First-principles data

| Formula | Symmetry | System | Functional | Remark | Result |
|---|---|---|---|---|---|
| CaSeO₄·2H₂O | C2/c | n-type carriers | HSE06 + SOC | - | maximum power factor divided by relaxation time at 300 K 3.2 ×10¹⁰ W/(m K² s); maximum power factor divided by relaxation time at 600 K 8.6 ×10¹⁰ W/(m K² s); maximum power factor divided by relaxation time at 900 K 15 ×10¹⁰ W/(m K² s) |
| chalcopyrite copper gallium diselenide | I4̄2d | n-type carriers | HSE06 + SOC | - | maximum power factor divided by relaxation time at 300 K 1.3 ×10¹⁰ W/(m K² s); maximum power factor divided by relaxation time at 600 K 3.6 ×10¹⁰ W/(m K² s); maximum power factor divided by relaxation time at 900 K 6.4 ×10¹⁰ W/(m K² s) |
| YZnSn | P6₃/mmc | n-type carriers | r2SCAN + SOC | The undoped crystal's own electrons and holes change the coefficient by 10 μV/K or more up to 10²¹ per cm³ at 300 K, up to 10²¹ at 600 K and up to 10²¹ at 900 K, and the second set's often at heavier doping and lower temperature too. Those values hang on the overlap, and on giving electrons and holes the same relaxation time. r2SCAN can close a real gap. HSE06 gives these bands no gap | maximum power factor divided by relaxation time at 900 K 10 ×10¹⁰ W/(m K² s) |
| YNbPd₂Sn₂ | Pmn2₁ | p-type transport | r2SCAN + SOC | The undoped crystal's own electrons and holes change the coefficient by 10 μV/K or more up to 10¹⁹ per cm³ at 600 K and up to 10²⁰ at 900 K, and the second set's often at heavier doping and lower temperature too. Those values, of which some even have their sign reversed, hang on the gap, and on giving electrons and holes the same relaxation time. HSE06 gives these bands a gap of 0.54 eV | maximum power factor divided by relaxation time at 300 K 8.1 ×10¹⁰ W/(m K² s); maximum power factor divided by relaxation time at 600 K 25 ×10¹⁰ W/(m K² s); maximum power factor divided by relaxation time at 900 K 39 ×10¹⁰ W/(m K² s) |
| K(NH₃)₂NH₂ | C222₁ | p-type transport | HSE06 + SOC | - | maximum power factor divided by relaxation time at 300 K 14 ×10¹⁰ W/(m K² s); maximum power factor divided by relaxation time at 600 K 16 ×10¹⁰ W/(m K² s); maximum power factor divided by relaxation time at 900 K 15 ×10¹⁰ W/(m K² s) |
| Na2AuSb | Cmcm | holes | HSE06 + SOC | - | maximum PF/τ at 600 K with a Seebeck coefficient of at least 100 μV/K in magnitude 44 ×10¹⁰ W/(m K² s) |
| BiP3O9 | P21/c | electrons | r2SCAN + SOC | - | maximum power factor divided by relaxation time at 300 K 9.0 ×10¹⁰ W/(m K² s); maximum power factor divided by relaxation time at 600 K 16 ×10¹⁰ W/(m K² s); maximum power factor divided by relaxation time at 900 K 19 ×10¹⁰ W/(m K² s) |
| thorium nitride fluoride | R3̄m | n-type carriers | r2SCAN + SOC | - | maximum power factor divided by relaxation time at 300 K 17 ×10¹⁰ W/(m K² s); maximum power factor divided by relaxation time at 600 K 31 ×10¹⁰ W/(m K² s); maximum power factor divided by relaxation time at 900 K 41 ×10¹⁰ W/(m K² s) |
| InAlSb2 | I-42d | electrons | HSE06 + SOC | - | maximum PF/τ at 300 K with a Seebeck coefficient of at least 100 μV/K in magnitude 13 ×10¹⁰ W/(m K² s); maximum PF/τ at 600 K with a Seebeck coefficient of at least 100 μV/K in magnitude 48 ×10¹⁰ W/(m K² s) |
| magnesium telluride | R3m | n-type carriers | r2SCAN + SOC | - | maximum PF/τ at 300 K with a Seebeck coefficient of at least 100 μV/K in magnitude 1.8 ×10¹⁰ W/(m K² s); maximum PF/τ at 600 K with a Seebeck coefficient of at least 100 μV/K in magnitude 42 ×10¹⁰ W/(m K² s) |
| Ba₂CaSnS₄ | P2/m | p-type transport | r2SCAN + SOC | - | maximum PF/τ at 300 K with a Seebeck coefficient of at least 100 μV/K in magnitude 20 ×10¹⁰ W/(m K² s) |
| tantalum trisulfide | P2₁/m | p-type transport | HSE06 + SOC | - | maximum power factor divided by relaxation time at 300 K 17 ×10¹⁰ W/(m K² s); maximum power factor divided by relaxation time at 600 K 31 ×10¹⁰ W/(m K² s); maximum power factor divided by relaxation time at 900 K 35 ×10¹⁰ W/(m K² s) |